DFT (r2SCAN) gives trigonal TlGeSe3 (No. 144) an atomic volume of 30 Å3/atom.
DFT (r2SCAN) predicts that Lu on ZnSe (110) has an interfacial energy per unit area (γ_int) of -2.43 J/m^2.
r2SCAN+rVV10 gives rhombohedral RbLiB2Br8 (No. 148) an energy above the convex hull of 10 meV/atom, a cohesion energy of 3.25 eV atom⁻¹ and a density of 3.93 g/cc.
DFT (PBEsol) predicts that hexagonal Mg2LaHgP3 (No. 194) (remark: doubtful: differences from other cells or methods may come from unequal k-meshes, smearings or other settings) has a softest optical mode frequency at q = 0 (negative if unstable) of 11.77 cm^-1.
rev-vdW-DF2 gives tetragonal Ni5Ga2Sb (No. 139) (remark: doubtful: the average over energy may be far from the value at the Fermi level itself, and can even change the other way) an average DOS within approximately ±0.2 eV of the Fermi level of 0.539 states/eV per atom.
r2SCAN, by a search for non-collinear orders gives hexagonal FeInO3 (P63/mmc) a net magnetic moment (non-collinear calculation) of 0.00 μB per formula unit.
DFT (r2SCAN) predicts that rhombohedral MgSnSe2 (No. 166) has a bulk modulus K of 60 GPa.
DFT (r2SCAN) predicts that SrP7 (P21/c) has an energy above the convex hull of 0.0 meV/atom, a cohesion energy of 3.61 eV atom⁻¹ and a density of 2.86 g/cc.
DFT (r2SCAN) gives CuAlTeSe (I212121) (at 300 K) a phonon thermal conductivity (κph) of 4.9 W/m·K, a lattice thermal conductivity κ_pure of isotopically pure material of 4.9 W/m·K, a lattice thermal conductivity at a crystallite size of 100 nm of 2.3 W/m·K, a phononic thermal diffusivity of 3.1 mm²/s, an isochoric heat capacity per unit volume of 1.58 MJ/(m³ K) and a heat-capacity-weighted anharmonic phonon linewidth as a percentage of frequency of 1.8.
r2SCAN with hybrid band edges predicts that the amorphous Si3N4/ML WS2 insulator-semiconductor interface (remark: a learned potential made the glass; this method failed its lab check) has a conduction-edge offset (Si3N4 minus WS2) of 1.307 eV and a valence-edge offset (barrier for holes from WS2 into Si3N4) of 1.258 eV.
PET-OMat-S+D3(BJ) (machine-learned potential) gives hexagonal Ba3AlN3 (No. 176) a formation energy of -0.8 eV atom⁻¹.
r2SCAN+U+rVV10 predicts that hexagonal perovskite CsCuCl3 (No. 178) has a nearest-neighbour bond length d(Cu–Cl) of 2.29 Å and a nearest-neighbour bond length d(Cs–Cl) of 3.57 Å.
r2SCAN+rVV10 predicts that monoclinic InTi5Te8 (No. 12) has a formation energy of -0.8 eV atom⁻¹.
DFT (r2SCAN) predicts that tetragonal YIn2Sn (No. 123) has an EFG Vzz (Y) of 1.17 ×10²¹ V/m², a (Vxx − Vyy)/Vzz at the Y site of 0.00, an EFG Vzz (In) of 8.99 ×10²¹ V/m², a (Vxx − Vyy)/Vzz at the In site of 0.47, a magnitude of the In quadrupole coupling constant of 168 MHz and a maximum indium nuclear quadrupole resonance (NQR) frequency of 27.5 MHz.
r2SCAN with HSE06 band edges predicts that antisite Mg on the Ca sublattice in triclinic Ca2Mg(PO4)2·2H2O (No. 2) (remark: further charges may be stable) has an unpaired electron number in the q = +1 state of 1, an unpaired electron number in the q = 0 state of 0.00 and an unpaired electron number in the q = -2 state of 0.00.
DFT (r2SCAN) gives K2SnF4 (Fdd2) a m*_DOS (electrons) of 2.1 mₑ, an effective density of states at the conduction band edge at 300 K of 7.4e+19 per cm³, a gap to the next-higher conduction band of 0.00 eV, an effective hole mass of 1.0 mₑ, a valence-band density-of-states effective mass of 1.2 mₑ and an effective density of states in the valence band at 300 K of 3.3e+19 per cm³.
r2SCAN+U gives triclinic NH4Fe(HAsO4)2 (No. 2) an energy above the convex hull of 94 meV/atom and a density of 3.30 g/cc.
DFT (r2SCAN) gives cubic Fe6CoGe (No. 225) a formation energy of 0.0 eV atom⁻¹.
GLLB-SC gives wurtzite BAs (No. 186) (biaxially strained by +1% in the (10-10) plane, cell otherwise fixed) a calculated min. direct gap of 2.482 eV. Experimentally, unstrained BAs (F-43m) has a smallest direct gap of 4.12 eV (298 K, ellipsometry).
DFT-LDA gives monoclinic Zr2Pt3SSe9 (No. 8) an electron effective mass m* of 0.61 mₑ.
DFT (r2SCAN) predicts that tetragonal Au6In (No. 123) has a density of states at the Fermi level with spin-orbit coupling of 0.32 per eV per atom.
DFT (r2SCAN) gives rhombohedral Ti5Ga2N3 (No. 166) an average DOS within approximately ±0.4 eV of the Fermi level of 0.450 states/eV per atom.
DFT (r2SCAN) predicts that orthorhombic Sn2OFBr (No. 67) (shear strain of +1.8% between the [010] and [001] directions) has a strain energy per atom of -1.406 meV/atom and a shear stress component of -0.141 GPa.
r2SCAN+U predicts that trigonal LiSrUBr6 (No. 163) has a formation energy of -2.0 eV atom⁻¹.
r2SCAN+rVV10 gives triclinic C18H26CuN4O8S2 (No. 2) a B/G of 2.53, a longitudinal sound velocity vL of 4.17 km s⁻¹, a transverse wave speed cT of 2.12 km s⁻¹, an average acoustic velocity of 2.37 km s⁻¹, a Debye temperature θD of 341 K and a κ_min of 1.1 W/m·K.
hybrid DFT (HSE06) gives Ca5SnTe6 (C2/m) an ion-clamped dielectric constant of 7.08, an optical index n of 2.66, a birefringence of 0.008, a normal-incidence reflectivity from ε∞ of 0.206 and a clamped-ion polarisability of 61.6 Å³ per formula unit.
DFT (r2SCAN) gives NbMnRuGe (F-43m) a magnetization M of 0.0 μ_B/atom.
hybrid DFT (HSE06) gives MgTeO3 (R-3) a calculated smallest direct band-gap energy Eg,dir of 4.82 eV and a calculated Eg^SOC of 4.70 eV.
DFT (r2SCAN) predicts that monoclinic Rb4PaNp3O12 (No. 12) has a magnetization M of 0.1 μ_B/atom.
r2SCAN+rVV10 predicts that orthorhombic Cu2ZnSI2 (No. 36) has a formation energy of -0.4 eV atom⁻¹.
DFT (r2SCAN) gives Ti2TaB (Cmcm) an atomic volume of 14 Å3/atom.
PET-MAD-S 1.6+D3(BJ) (machine-learned potential) predicts that C5H5FIN (P21/m) (remark: doubtful: it relaxed to a cell whose proportions differ from the given one's by over 8%) has a formation energy of -0.3 eV atom⁻¹.